First-principles data

HSE06+D3(BJ) predicts that hexagonal AsTeCl (P6₃mc) (with the lattice vectors of AsSeCl) has a calculated Eg^dir of 1.798 eV.

DFT-r2SCAN predicts that Cu3NbTe2S2 (Cmm2) (at 600 K) has a phonon frequency at which cumulative κ_lat reaches 50% of the total of 40 cm⁻¹ and a phonon frequency at which cumulative κ_lat reaches 90% of the total of 62 cm⁻¹.

DFT-r2SCAN predicts that triclinic K₂HgZn₂H₆ (P1̄) has a distance to the convex hull of 47 meV/atom, a cohesive energy (E_coh) of 1.90 eV per atom, a volumetric mass density of 3.33 g/cm3 and a ΔHf (incl. SOC) of -0.158 eV per atom.

r2SCAN+rVV10 predicts that orthorhombic Ca₃Pt₂Bi₃ (Cmcm) has an interband ε2 at 0.5 eV of 32, an interband ε2 at 0.75 eV of 19, an interband ε2 at 1 eV of 16, an interband ε2 at 1.25 eV of 16, an interband ε2 at 1.5 eV of 16 and an interband ε2 at 2 eV of 15.

DFT-r2SCAN predicts that a (0001)-oriented surface of rhombohedral Li₂BaMg₂Si₂ (R3̄m) (terminated by a half layer of Ba, with Si beneath) has a surface formation energy of 0.76 J/m^2.

DFT-PBEsol predicts that CaScS2 (R-3m) has a volume of 19.2 Å3/atom.

r2SCAN with HSE06 band edges predicts that the Sb vacancy in cubic IrSbTe (P2₁3) (remark: further charges may be stable) has an E_ZPL (electron capture, initial charge +1) of 0.65 eV, a dFC (electron capture, initial charge state +1) of 0.05 eV, an emission peak energy for radiative electron capture in charge state +1 of 0.60 eV and a 300 K emission peak width (FWHM) for capture of a CBM electron by the +1 charge state of 0.12 eV.

When Li2Sr2Al(PO4)3 (monoclinic) is measured, the density is 3.531 g/cm³ (calculated from X-ray cell). DFT-r2SCAN gives Li2Sr2Al(PO4)3 (P21/c) a distance to the convex hull of 0.0 meV/atom, a cohesive energy (E_coh) of 5.65 eV per atom and a volumetric mass density of 3.55 g/cm3.